Simulation summary

Formula, Space group, Case, Functional, Result
In4N3As, P3m1, -2.4% uniaxial strain along [0001], SOGGA, lowest zone-centre optic mode frequency (negative when imaginary) 28.86 cm-1
SrZn2F6, P-31m, -, DFT (PBEsol), lowest zone-centre optic mode frequency (negative when imaginary) 93.72 cm-1
ordered Mg0.4Zn0.6Te, R3m, -, DFT (r2SCAN), lowest zone-centre optic mode frequency (negative when imaginary) 28.11 cm-1; average ε∞ 6.540; static refractive index n(0) averaged over directions 2.557
InAl4As4Sb, R3m, -, PET-OMat-S (machine-learned potential), lowest zone-centre optic mode frequency (negative when imaginary) 35.02 cm-1
CoZnSb, F-43m, -, HISS, lowest zone-centre optic mode frequency (negative when imaginary) 162.9 cm-1
La2Rh3Ge, R-3m, -4.5% biaxial strain in the (0001) plane, DFT (PBEsol), lowest zone-centre optic mode frequency (negative when imaginary) 57.24 cm-1
GeSi4C, Imm2, -, PET-OMat-S (machine-learned potential), lowest zone-centre optic mode frequency (negative when imaginary) 119.2 cm-1
Cd2HgS2Te, Imm2, -1.5% biaxial strain in the (010) plane, DFT (r2SCAN), lowest zone-centre optic mode frequency (negative when imaginary) 27.00 cm-1
AgCd2GaTe4, I-42m, -, DFT (PBEsol), lowest zone-centre optic mode frequency (negative when imaginary) 32.35 cm-1
LiNa2F4, Fd-3m, -, SevenNet-l3i5 (machine-learned potential), lowest zone-centre optic mode frequency (negative when imaginary) 54.76 cm-1
ordered In0.8Al0.2P0.8As0.2, Imm2, +3% biaxial strain in the (010) plane, DFT (r2SCAN), lowest zone-centre optic mode frequency (negative when imaginary) 52.86 cm-1
Ta2Ni4Al3Ga3, I4/mmm, on the lattice of V2Ni4Al3Ga3, DFT (r2SCAN), lowest zone-centre optic mode frequency (negative when imaginary) 99.71 cm-1
ScSnSbTe4, R3m, "+2% uniaxial strain along [0001], other dimensions held", r²SCAN+rVV10, lowest zone-centre optic mode frequency (negative when imaginary) 31.85 cm-1
MgAg2SnSe4, I-42m, -0.5% biaxial strain in the (100) plane, DFT (r2SCAN), lowest zone-centre optic mode frequency (negative when imaginary) 34.29 cm-1
Ag3AlGa2O6, C2/m, -1% uniaxial strain along [001], DFT (PBEsol), lowest zone-centre optic mode frequency (negative when imaginary) 86.91 cm-1
LaV2Si2C, P4/mmm, -, hybrid DFT (HSE06), lowest zone-centre optic mode frequency (negative when imaginary) 161.3 cm-1